First-principles data

- Z-phase CrNbN, -0.5% uniaxial strain along [110]: DFT (r2SCAN) N(E) within ~0.2 eV of E_F 0.362 states/eV per atom, strain energy per atom 0.614 meV atom⁻¹, stress along the uniaxial loading direction (positive for tension) -3.282 GPa